{"formula": "Ca2ZnC6", "sg": "P-3m1", "case": "spin-orbit: if heavy", "xc": "linear response in r²SCAN", "electron-phonon coupling λ": 0.37}
{"formula": "Mg2TiB6", "sg": "P6/mmm", "case": "spin-orbit: if heavy", "xc": "linear response in r²SCAN", "electron-phonon coupling λ": 0.50}